crystal; space group; functional; result; measured
ordered Ba0.5Ca0.5Al2; P-3m1; DFT-r2SCAN; "elastic shear modulus 33.7 GPa; Young's modulus of elasticity 82.5 GPa; Poisson's ratio ν 0.22; crystallographic density Dx 3.35 g/cm3; bulk modulus −V(∂P/∂V) 49.3 GPa; universal anisotropy 0.17"; -
IrMoRh4; Cmmm; DFT-r2SCAN; "elastic shear modulus 168 GPa; Young's modulus of elasticity 424 GPa; Poisson's ratio ν 0.26; crystallographic density Dx 13.8 g/cm3; bulk modulus −V(∂P/∂V) 293 GPa; universal anisotropy 0.28"; -
Al10O19Si2; Cmc2_1; DFT-r2SCAN; "elastic shear modulus 85.0 GPa; Young's modulus of elasticity 218 GPa; Poisson's ratio ν 0.28; crystallographic density Dx 3.13 g/cm3; bulk modulus −V(∂P/∂V) 162 GPa; universal anisotropy 0.20"; Al5SiO9.5 (alloy, mullite, Pbam): density = 3.1 g/cm³ (single crystal, 298 K), bulk modulus = 171 GPa (single crystal, 298 K, derived from single-crystal elastic constants, Brillouin spectroscopy)
CoMn2N3; P-3m1; DFT-r2SCAN; "elastic shear modulus 138 GPa; Young's modulus of elasticity 349 GPa"; -
F5MoTl2; C2/c; r2SCAN+U; "elastic shear modulus 10 GPa; Young's modulus of elasticity 26 GPa"; -
BNi2RhSc; P4/mmm; DFT-r2SCAN; "elastic shear modulus 37.1 GPa; Young's modulus of elasticity 104 GPa; Poisson's ratio ν 0.41; crystallographic density Dx 7.41 g/cm3; bulk modulus −V(∂P/∂V) 186 GPa"; -
sillenite Bi12GeO20; -; DFT-r2SCAN; "elastic shear modulus 33 GPa; Young's modulus of elasticity 84 GPa"; shear modulus = 34.95 GPa (cubic, single crystal, 295 K, Hill average of single-crystal constants, adiabatic, resonance), Young's modulus = 82 GPa
O7Pt2Sc2; Fd-3m; DFT-r2SCAN; "elastic shear modulus 116 GPa; Young's modulus of elasticity 296 GPa"; -
CuLa2Mg4Pd; Amm2; DFT-r2SCAN; "elastic shear modulus 26.6 GPa; Young's modulus of elasticity 68.3 GPa; Poisson's ratio ν 0.28; crystallographic density Dx 4.79 g/cm3; bulk modulus −V(∂P/∂V) 52.3 GPa; universal anisotropy 1.1"; -
Y2NiRuGa4; Amm2; DFT-r2SCAN; "elastic shear modulus 36.4 GPa; Young's modulus of elasticity 97.3 GPa; Poisson's ratio ν 0.34; crystallographic density Dx 7.20 g/cm3; bulk modulus −V(∂P/∂V) 93.6 GPa; universal anisotropy 2.1"; -
Ti5Si2C3; R-3m; DFT-r2SCAN; "elastic shear modulus 142 GPa; Young's modulus of elasticity 339 GPa; Poisson's ratio ν 0.19; crystallographic density Dx 4.46 g/cm3; bulk modulus −V(∂P/∂V) 185 GPa; universal anisotropy 0.04"; -
FO2Sb; P2_1/c; r2SCAN+rVV10; "elastic shear modulus 44 GPa; Young's modulus of elasticity 108 GPa"; -
BaSr2In; P4mm; DFT-r2SCAN; "elastic shear modulus 11.3 GPa; Young's modulus of elasticity 27.5 GPa; Poisson's ratio ν 0.21; crystallographic density Dx 3.74 g/cm3; bulk modulus −V(∂P/∂V) 16.0 GPa; universal anisotropy 0.12"; -
Bi2NaO11Sb3; Pn-3; DFT-r2SCAN; "elastic shear modulus 59.9 GPa; Young's modulus of elasticity 155 GPa; Poisson's ratio ν 0.29; crystallographic density Dx 7.55 g/cm3; bulk modulus −V(∂P/∂V) 125 GPa; universal anisotropy 0.67"; -
CaS4Sc2; Cmcm; DFT-r2SCAN; "elastic shear modulus 42.8 GPa; Young's modulus of elasticity 108 GPa; Poisson's ratio ν 0.27; crystallographic density Dx 2.95 g/cm3; bulk modulus −V(∂P/∂V) 77.6 GPa; universal anisotropy 0.26"; -
rock-salt LaP; -; r2SCAN+rVV10; "elastic shear modulus 49 GPa; Young's modulus of elasticity 121 GPa"; -